Simulation summary

Within PBE, the (001) face of Hf3Zr2 intermetallic (C2/m) (7.2 Å thin film) is found to have a work function of 3.64 eV.

epsilon-Cu3Sn(100) surface (Pmmn) (6.4 Å thin film) was studied in PBEsol, where its work function equals 4.66 eV.